Simulation summary

Q: What does r2SCAN+rVV10 give for BaNa2O in P4/nmm, No. 129?
A: The cell volume V is 259.9 Å³, the number of formula units Z is 2 and the volume per atom is 32.49 Å³.

Task: estimate the r²SCAN result for ZnPd4Sc5 in P4/mmm, No. 123.
Answer: conventional cell volume 179.7 Å³ and number of atoms in the cell 10

Q: What does GGA-PBEsol give for CuAgCs2O2 in C2/m, No. 12?
A: The cell volume V is 326.8 Å³, the number of atoms in the cell is 12 and the volume per atom is 27.23 Å³.

Q: What does r²SCAN give for Pt7Co in I4/mmm, No. 139?
A: The unit cell volume is 238.5 Å³ and the number of formula units Z is 2.

Q: What does rVV10 give for OsTe2Br12 in C2/m, No. 12?
A: The volume of the conventional unit cell is 977.9 Å³ and the number of atoms in the cell is 30.

Task: estimate the PW91 result for AlGaIn2O6 in P-6m2, No. 187.
Answer: unit cell volume 118.0 Å³ and number of formula units Z 1

Q: What does GGA-PBEsol give for Mn2Pd3Co4 in C2/m, No. 12?
A: The unit-cell volume (18 atoms) is 226.2 Å³ and the volume per atom is 12.56 Å³.

Task: estimate the GGA-PBEsol result for HgRuSr2O6 in C2/m, No. 12.
Answer: cell volume (Z = 2) 274.1 Å³ and volume per atom 13.70 Å³

Q: What does GGA-PBEsol give for SnCoDy in Pnma, No. 62?
A: The cell volume is 232.2 Å³ and the number of atoms in the cell is 12.

Task: estimate the r²SCAN result for Co6C9H14Se6 in Cm, No. 8.
Answer: cell volume V (70 atoms) 922.6 Å³ and volume per atom 13.18 Å³

Task: estimate the LDA result for Ag4Y6CeLa in I4/mmm, No. 139 (remark: doubtful).
Answer: conventional cell volume (24 atoms) 584.2 Å³ and volume per atom 24.34 Å³

Q: What does EAM (force field) give for WMo7Ta in Imm2, No. 44?
A: The cell volume V (Z = 2) is 286.0 Å³.

Q: What does PBE+D3 give for ZnCs2Ge3Se8 in P2_12_12_1, No. 19?
A: The unit cell volume is 1665 Å³ and the number of atoms in the cell is 56.

Q: What does r2SCAN+U+rVV10 give for NbMnP2O6 in P1, No. 1?
A: The unit cell volume (Z = 2) is 256.0 Å³.

Q: What does r²SCAN give for Ni16Co5Zr3 in P-43m, No. 215?
A: The volume of the unit cell (24 atoms) is 290.6 Å³.

Q: What does GGA-PBE give for Mg2SnSe3 in P-3m1?
A: The unit-cell volume (Z = 1) is 140.2 Å³ and the volume per atom is 23.37 Å³.

Q: What does GGA-PBEsol give for Hf6SnBi2 in P-62m?
A: The volume of the unit cell (Z = 1) is 200.6 Å³ and the volume per atom is 22.28 Å³.

Q: What does r²SCAN give for Ni4P2O9 in Pnma, No. 62?
A: The unit cell volume is 688.8 Å³, the number of formula units Z is 4 and the volume per atom is 11.48 Å³.

Q: What does r²SCAN give for AlPt4Sc in P4/mmm, No. 123?
A: The volume of the conventional unit cell is 183.5 Å³ and the number of formula units Z is 2.

Task: estimate the optB88-vdW result for Y2PN in P4/mmm.
Answer: unit cell volume (4 atoms) 75.97 Å³ and volume per atom 18.99 Å³

Task: estimate the MACE-MPA-0 (machine-learned potential) result for NbMoSi in P3m1, No. 156.
Answer: cell volume (Z = 1) 48.33 Å³ and volume per atom 16.11 Å³

Task: estimate the SevenNet-l3i5+D3(BJ) (machine-learned potential) result for Zn2Cd3Se4Te in Imm2, No. 44.
Answer: volume of the conventional unit cell (20 atoms) 542.0 Å³

Q: What does r2SCAN+U+rVV10 give for Bi2CuCoO6 in P21/m?
A: The unit-cell volume is 257.8 Å³ and the number of formula units Z is 2.

Q: What does HSE06+D3 give for lithium hexachlorozirconate in R-3, No. 148?
A: The unit cell volume (hexagonal axes, 27 atoms) is 626.7 Å³.